Calculated properties

DFT-r2SCAN predicts that rhombohedral SrCa2(PO4)2 (R-3m, #166) has a distance to the convex hull of 21 meV atom⁻¹, a cohesive energy of 5.85 eV/atom and a mass per unit volume of 3.88 g cm⁻³. r2SCAN+rVV10 gives trigonal cesium hexachlorocerate(IV) (P-3m1, #164) a distance to the convex hull of 0.0 meV atom⁻¹, a cohesive energy of 3.96 eV/atom and a mass per unit volume of 3.60 g cm⁻³. r2SCAN+rVV10 gives K6MgBr8 (Fm-3m) a distance to the convex hull of 21 meV atom⁻¹, a cohesive energy of 3.19 eV/atom and a mass per unit volume of 2.77 g cm⁻³. r2SCAN+U gives monoclinic KNi3(PO4)(P2O7) (P21/c, #14) a distance to the convex hull of 0.0 meV atom⁻¹ and a mass per unit volume of 3.98 g cm⁻³. r2SCAN+rVV10 predicts that monoclinic Cu2CdGeTeSe3 (Cm, #8) has a distance to the convex hull of 17 meV atom⁻¹, a cohesive energy of 3.37 eV/atom, a mass per unit volume of 5.84 g cm⁻³ and a formation energy with SOC of -0.337 eV/atom. DFT-r2SCAN predicts that Ba2ScRuO6 (Fm-3m) has a distance to the convex hull of 0.0 meV atom⁻¹, a cohesive energy of 5.91 eV/atom and a mass per unit volume of 6.37 g cm⁻³. r2SCAN+rVV10 predicts that monoclinic Ba2GdAg5Se6 (C2/m, #12) has a distance to the convex hull of 0.0 meV atom⁻¹, a cohesive energy of 4.09 eV/atom and a mass per unit volume of 6.75 g cm⁻³. r2SCAN+U predicts that tetragonal Na2CaNpF8 (I-4m2, #119) has a distance to the convex hull of 0.0 meV atom⁻¹ and a mass per unit volume of 4.88 g cm⁻³. DFT-r2SCAN gives hexagonal Ba6AmCl2F12 (P-6, #174) a distance to the convex hull of 6 meV atom⁻¹, a cohesive energy of 5.28 eV/atom, a mass per unit volume of 5.67 g cm⁻³ and a formation energy with SOC of -3.955 eV/atom. DFT-r2SCAN gives NaNiH3 (Pm-3m) a distance to the convex hull of 0.0 meV atom⁻¹, a cohesive energy of 2.78 eV/atom and a mass per unit volume of 3.60 g cm⁻³. DFT-r2SCAN gives monoclinic Cs3AmF7 (Cm, #8) a distance to the convex hull of 9 meV atom⁻¹, a cohesive energy of 4.24 eV/atom, a mass per unit volume of 4.99 g cm⁻³ and a formation energy with SOC of -3.323 eV/atom. r2SCAN+rVV10 gives orthorhombic RbCuS (Pnma, #62) a distance to the convex hull of 29 meV atom⁻¹, a cohesive energy of 3.51 eV/atom and a mass per unit volume of 3.15 g cm⁻³. DFT-r2SCAN gives tetragonal Y2Hf2O5Se2 (I4/mmm, #139) a distance to the convex hull of 35 meV atom⁻¹, a cohesive energy of 6.97 eV/atom, a mass per unit volume of 6.77 g cm⁻³ and a formation energy with SOC of -3.313 eV/atom. r2SCAN+rVV10 predicts that monoclinic CH8N3O4PS (C2/c, #15) has a distance to the convex hull of 113 meV atom⁻¹, a cohesive energy of 4.10 eV/atom and a mass per unit volume of 1.84 g cm⁻³. r2SCAN+rVV10 predicts that triclinic C13H4BF10NO2S (P-1, #2) has a distance to the convex hull of 449 meV atom⁻¹, a cohesive energy of 5.08 eV/atom and a mass per unit volume of 2.08 g cm⁻³. r2SCAN+rVV10 predicts that trigonal CsK2At3 (P-3m1, #164) has a distance to the convex hull of 19 meV atom⁻¹, a mass per unit volume of 4.61 g cm⁻³ and a formation energy with SOC of -1.400 eV/atom.